DFT results

* orthorhombic Ca2SnTe3 in No. 71, -2% uniaxial strain along [010]: DFT (PBEsol) (remark: doubtful) average high-frequency dielectric constant 12.98, static refractive index n(0) averaged over directions 3.603